Simulation summary

Q: What does r²SCAN+rVV10 give for C8H5KO4 (No. 29)?
A: The isochoric heat capacity (50 K) is 47 J/(mol K), the isochoric heat capacity (100 K) is 92 J/(mol K), the isochoric heat capacity (200 K) is 146 J/(mol K), the isochoric heat capacity (298 K) is 191 J/(mol K), the isochoric heat capacity (600 K) is 299 J/(mol K) and the isochoric heat capacity (1000 K) is 367 J/(mol K).

Q: What does r2SCAN give for ScSe2 (No. 12)?
A: The isochoric heat capacity (50 K) is 21.9 J/(mol K), the isochoric heat capacity (100 K) is 48.6 J/(mol K), the isochoric heat capacity (200 K) is 66.0 J/(mol K), the isochoric heat capacity (298 K) is 70.8 J/(mol K), the isochoric heat capacity (600 K) is 73.8 J/(mol K) and the isochoric heat capacity (1000 K) is 74.4 J/(mol K).

Task: estimate the r²SCAN+U result for O3-type FeNaO2.
Answer: isochoric heat capacity (50 K) 6.4 J/(mol K), isochoric heat capacity (100 K) 28.8 J/(mol K), isochoric heat capacity (200 K) 64.4 J/(mol K), isochoric heat capacity (298 K) 80.4 J/(mol K), isochoric heat capacity (600 K) 94.0 J/(mol K) and isochoric heat capacity (1000 K) 97.6 J/(mol K)
In the lab, FeNaO2 (phase not stated) shows a heat capacity of 84.24 J/(mol K) (296.11 K).

Q: What does r2SCAN give for SmPd2Al3 (P6/mmm)?
A: The isochoric heat capacity (50 K) is 42.0 J/(mol K), the isochoric heat capacity (100 K) is 89.4 J/(mol K), the isochoric heat capacity (200 K) is 126.6 J/(mol K), the isochoric heat capacity (298 K) is 138.0 J/(mol K), the isochoric heat capacity (600 K) is 146.4 J/(mol K) and the isochoric heat capacity (1000 K) is 148.8 J/(mol K).

Task: estimate the r2SCAN result for ullmannite-type IrSbSe.
Answer: isochoric heat capacity (50 K) 17.7 J/(mol K), isochoric heat capacity (100 K) 46.2 J/(mol K), isochoric heat capacity (200 K) 65.4 J/(mol K), isochoric heat capacity (298 K) 70.5 J/(mol K), isochoric heat capacity (600 K) 73.8 J/(mol K) and isochoric heat capacity (1000 K) 74.4 J/(mol K)

Q: What does r2SCAN give for Mg2BiYO6 (No. 146)?
A: The isochoric heat capacity (50 K) is 22 J/(mol K), the isochoric heat capacity (100 K) is 69 J/(mol K), the isochoric heat capacity (200 K) is 152 J/(mol K), the isochoric heat capacity (298 K) is 194 J/(mol K), the isochoric heat capacity (600 K) is 233 J/(mol K) and the isochoric heat capacity (1000 K) is 243 J/(mol K).

Task: estimate the r2SCAN result for MgTe6O13 (No. 148).
Answer: isochoric heat capacity (50 K) 80 J/(mol K), isochoric heat capacity (100 K) 186 J/(mol K), isochoric heat capacity (200 K) 322 J/(mol K), isochoric heat capacity (298 K) 392 J/(mol K), isochoric heat capacity (600 K) 464 J/(mol K) and isochoric heat capacity (1000 K) 486 J/(mol K)

Q: What does r²SCAN+rVV10 give for In2BeSe4 (No. 121)?
A: The isochoric heat capacity (50 K) is 59.5 J/(mol K), the isochoric heat capacity (100 K) is 107.8 J/(mol K), the isochoric heat capacity (200 K) is 146.3 J/(mol K), the isochoric heat capacity (298 K) is 159.6 J/(mol K), the isochoric heat capacity (600 K) is 170.8 J/(mol K) and the isochoric heat capacity (1000 K) is 172.9 J/(mol K).

Q: What does r2SCAN give for BiY3O7 (No. 2)?
A: The isochoric heat capacity (50 K) is 34 J/(mol K), the isochoric heat capacity (100 K) is 95 J/(mol K), the isochoric heat capacity (200 K) is 179 J/(mol K), the isochoric heat capacity (298 K) is 220 J/(mol K), the isochoric heat capacity (600 K) is 258 J/(mol K) and the isochoric heat capacity (1000 K) is 268 J/(mol K).

Task: estimate the r²SCAN+rVV10 result for SnSbBS4 (No. 4).
Answer: isochoric heat capacity (50 K) 52.5 J/(mol K), isochoric heat capacity (100 K) 93.1 J/(mol K), isochoric heat capacity (200 K) 131.6 J/(mol K), isochoric heat capacity (298 K) 148.4 J/(mol K), isochoric heat capacity (600 K) 165.9 J/(mol K) and isochoric heat capacity (1000 K) 170.8 J/(mol K)

Task: estimate the r2SCAN result for elpasolite ScNaCs2F6 (No. 225).
Answer: isochoric heat capacity (50 K) 67 J/(mol K), isochoric heat capacity (100 K) 139 J/(mol K), isochoric heat capacity (200 K) 202 J/(mol K), isochoric heat capacity (298 K) 225 J/(mol K), isochoric heat capacity (600 K) 243 J/(mol K) and isochoric heat capacity (1000 K) 247 J/(mol K)

Q: What does r²SCAN+rVV10 give for AlInAg2Te4 (No. 82)?
A: The isochoric heat capacity (50 K) is 97.6 J/(mol K), the isochoric heat capacity (100 K) is 151.2 J/(mol K), the isochoric heat capacity (200 K) is 183.2 J/(mol K), the isochoric heat capacity (298 K) is 191.2 J/(mol K), the isochoric heat capacity (600 K) is 197.6 J/(mol K) and the isochoric heat capacity (1000 K) is 198.4 J/(mol K).

Q: What does r²SCAN+rVV10 give for ZrAg2BaS4 (No. 23)?
A: The isochoric heat capacity (50 K) is 82.4 J/(mol K), the isochoric heat capacity (100 K) is 131.2 J/(mol K), the isochoric heat capacity (200 K) is 172.0 J/(mol K), the isochoric heat capacity (298 K) is 185.6 J/(mol K), the isochoric heat capacity (600 K) is 196.0 J/(mol K) and the isochoric heat capacity (1000 K) is 198.4 J/(mol K).

Task: estimate the r²SCAN+rVV10 result for CdHg2S3 (No. 36).
Answer: isochoric heat capacity (50 K) 62.4 J/(mol K), isochoric heat capacity (100 K) 96.6 J/(mol K), isochoric heat capacity (200 K) 130.2 J/(mol K), isochoric heat capacity (298 K) 139.8 J/(mol K), isochoric heat capacity (600 K) 147.0 J/(mol K) and isochoric heat capacity (1000 K) 148.8 J/(mol K)

Q: What does r²SCAN+U give for MnZnTeO6 (No. 163)?
A: The isochoric heat capacity (50 K) is 19.8 J/(mol K), the isochoric heat capacity (100 K) is 56.7 J/(mol K), the isochoric heat capacity (200 K) is 119.7 J/(mol K), the isochoric heat capacity (298 K) is 160.2 J/(mol K), the isochoric heat capacity (600 K) is 204.3 J/(mol K) and the isochoric heat capacity (1000 K) is 216.9 J/(mol K).

Q: What does r2SCAN give for CdSiAsP (No. 24)?
A: The isochoric heat capacity (50 K) is 25.6 J/(mol K), the isochoric heat capacity (100 K) is 50.4 J/(mol K), the isochoric heat capacity (200 K) is 77.6 J/(mol K), the isochoric heat capacity (298 K) is 88.0 J/(mol K), the isochoric heat capacity (600 K) is 96.4 J/(mol K) and the isochoric heat capacity (1000 K) is 98.4 J/(mol K).